Q: What does r2SCAN+U+rVV10 give for Rb2CoMnBr6 (No. 2)?
A: The site moments (Co) is -2.64 μB and the site moments (Mn) is 4.50 μB.

Task: estimate the DFT (r2SCAN) result for BaSr3Zn (No. 12).
Answer: site moments (Ba) 0.05 μB and site moments (Zn) 0.24 μB